DFT results

[r2SCAN meta-GGA] Ca4Ir2Rh2AlGa (space group C2): cell volume V = 407.2 Å³, number of formula units Z = 2, volume per atom = 20.36 Å³
[HSEsol] zinc telluride (space group P4_2/mnm): cell volume V (Z = 4) = 235.7 Å³, volume per atom = 29.46 Å³
[r2SCAN meta-GGA] Ba3Ga2WO9 (space group P-3m1): cell volume V = 193.8 Å³, number of formula units Z = 1, volume per atom = 12.92 Å³
[r2SCAN meta-GGA] SrAg2Al (space group Cmcm): cell volume V (16 atoms) = 380.3 Å³
[RPBE] ordered Cd0.5Hg0.5Te (space group P-4m2): cell volume V (4 atoms) = 153.1 Å³
[r²SCAN+rVV10] GeSi2 (space group P3m1): cell volume V (Z = 2) = 124.7 Å³, volume per atom = 20.78 Å³
[DFT-LDA] VSiC2 (space group P3m1): cell volume V (8 atoms) = 84.91 Å³, volume per atom = 10.61 Å³
[r²SCAN0] hcp Y (space group P63/mmc): cell volume V (2 atoms) = 68.08 Å³, volume per atom = 34.04 Å³
[r²SCAN+rVV10] KLaBe3O5 (space group P321): cell volume V (20 atoms) = 262.2 Å³
[rev-vdW-DF2] TaWS4 (space group P-6m2): cell volume V (6 atoms) = 111.9 Å³
[MACE-MPA-0 (machine-learned potential)] silicon(IV) oxide (space group Cc): cell volume V = 379.9 Å³, number of formula units Z = 8
[PET-OMat-S (machine-learned potential)] Ge2ScSb3Se4Te4 (space group C222): cell volume V (28 atoms) = 820.4 Å³
[MS-B86bl] double perovskite Cs2KAgF6: cell volume V (Z = 4) = 864.1 Å³
[HSE06 hybrid DFT] LaCoGe (space group P4/nmm) (remark: doubtful): cell volume V = 132.4 Å³, number of atoms in the cell = 6, volume per atom = 22.07 Å³
[r2SCAN meta-GGA] iron cobaltite (space group R-3m): cell volume V (hexagonal axes) = 417.5 Å³, number of formula units Z = 6
[MACE-MPA-0 (machine-learned potential)] Zr4Ti2NbN7 (space group R-3m): cell volume V (hexagonal axes) = 473.4 Å³, number of atoms in the cell = 42
[rigid-ion Morse (force field)] α-hexacelsian (barium aluminum silicate): cell volume V (13 atoms) = 186.2 Å³
[r2SCAN meta-GGA] Mg5Ga3 (space group Pnma): cell volume V (32 atoms) = 623.0 Å³
[vdW-DF2] Mg2MnCoNi4N2 (space group I4/mmm) (remark: not the ground state): cell volume V = 241.3 Å³, number of atoms in the cell = 20, volume per atom = 12.06 Å³
[r2SCAN meta-GGA] AgCuSe2 (space group P-4m2): cell volume V (Z = 1) = 91.00 Å³
[MACE-MPA-0 (machine-learned potential)] Ta2VFe (space group Fm-3m): cell volume V (16 atoms) = 241.4 Å³, volume per atom = 15.08 Å³
[r2SCAN meta-GGA] Ba4Ag (space group Fdd2): cell volume V = 2342 Å³, number of atoms in the cell = 40
[r2SCAN meta-GGA] Ca3Zn2Ga3 (space group Cmcm): cell volume V = 705.9 Å³, number of atoms in the cell = 32
[GGA-PBEsol] Cs3AuS (space group P6_3/mmc): cell volume V = 484.9 Å³, number of formula units Z = 2, volume per atom = 48.49 Å³
[PBE+U] SrMn2P2O10 (space group Fddd): cell volume V = 1424 Å³, number of formula units Z = 8, volume per atom = 11.87 Å³
[SevenNet-0 (machine-learned potential)] Sb4N6Se (space group Pnnm): cell volume V (22 atoms) = 468.8 Å³
[r2SCAN meta-GGA] CuIn (space group P6/mmm): cell volume V (6 atoms) = 110.2 Å³
[rSCAN] TaMoCN (space group P-3m1): cell volume V (8 atoms) = 85.67 Å³
[GGA-PBE] Au3Ag3Sn2 (space group Pm): cell volume V = 156.3 Å³, number of formula units Z = 1
[MS-PBEl] YPtAuAg (space group I-4m2): cell volume V (Z = 2) = 148.1 Å³, volume per atom = 18.51 Å³
[GGA-PBEsol] ZrV2N3 (space group I4/mmm): cell volume V (Z = 2) = 118.1 Å³
[GGA-PBEsol] BaRh2Si2 (space group I4/mmm): cell volume V (Z = 2) = 197.0 Å³